DFT results

monoclinic Ba$_{2}$Sn$_{3}$O$_{8}$ (C2/m, #12), T = 300 K by r²SCAN -> phonon thermal conductivity (κ$_{ph}$) 6.6 W/m·K, isotopically pure lattice thermal conductivity 6.6 W/m·K, κ$_{L}$ at 100 nm grain size 3.9 W/m·K, thermal diffusivity due to phonons 3.2 mm²/s, C$_{V}$/V 2.04 MJ/(m³ K), heat-capacity-weighted anharmonic linewidth-to-frequency ratio in percent 1.7
MgZn6Te7 (R3m) by PET-OMat-S (machine-learned potential) -> lowest zone-centre optic mode frequency (negative when imaginary) 19.41 cm^-1, Tr(κ$_{L}$)/3 at 300 K 10.23 W/m·K, κ$_{L}$ (⊥ c, 300 K) 10.31 W/m·K, c-axis lattice thermal conductivity at 300 K 10.07 W/m·K, direction-averaged lattice contribution to the thermal conductivity at 300 K with every element isotopically pure 10.53 W/m·K
orthorhombic Zn(NH$_{3}$)CO$_{3}$ (Pna2$_{1}$, #33), O-site F (F$_\text{O}$), site 4a: 0.22 0.97 0.17 by r²SCAN+rVV10 with HSE06 band edges -> ZPL (e⁻ capture at q = 0) 3.09 eV, reorganization energy for electron capture by the q = 0 defect 2.15 eV, average vibrational quantum for electron capture by a centre of charge 0 80 meV, classical electron capture barrier for charge state 0 0.10 eV
Ag3Bi3GeS8 (R-3m) by r²SCAN -> calculated min. direct gap (incl. SOC) 0.75 eV
CuNbN2 (R-3m) by r²SCAN with spin–orbit coupling (remark: The undoped crystal's own electrons and holes change the coefficient by 10 μV/K or more up to 10¹⁸ per cm³ at 600 K and up to 10¹⁹ at 900 K, and the second set's often at heavier doping and lower temperature too. Those values hang on the gap, and on giving electrons and holes the same relaxation time. r2SCAN usually makes a gap too narrow. HSE06 gives these bands a gap of 1.12 eV) -> ratio of a-axis electrical conductivity to relaxation time at 300 K without doping 0.00059 ×10¹⁸ per Ω m s, ratio of a-axis electrical conductivity to relaxation time at 600 K without doping 0.10 ×10¹⁸ per Ω m s, ratio of a-axis electrical conductivity to relaxation time at 900 K without doping 0.80 ×10¹⁸ per Ω m s, intrinsic c-axis conductivity per unit relaxation time (σ$_{c}$/τ) at T = 300 K 0.00036 ×10¹⁸ per Ω m s, intrinsic c-axis conductivity per unit relaxation time (σ$_{c}$/τ) at T = 600 K 0.067 ×10¹⁸ per Ω m s, intrinsic c-axis conductivity per unit relaxation time (σ$_{c}$/τ) at T = 900 K 0.58 ×10¹⁸ per Ω m s
orthorhombic MgSiN2 (Pna21) by r²SCAN -> Frohlich mass (hole) 1.8 m₀, Fröhlich effective mass for electrons 0.37 m₀
cubic MnZn$_{3}$Se$_{4}$ (P-43m, #215) by revTPSS (remark: doubtful: it includes the strain energy of another functional's geometry) -> heat of formation -0.53 eV per atom
hexagonal TmPdIn (P-62m, #189) by r²SCAN -> plasma frequency 3.95 eV, Fermi velocity v$_{F}$ (rms) 4.18 ×10⁵ m/s, ρ·λ 15.8 ×10⁻¹⁶ Ω m², ħω_p,min 3.06 eV, maximum plasma energy ħω_p 5.31 eV, product of resistivity and electron mean free path along the most favourable axis 9.33 ×10⁻¹⁶ Ω m²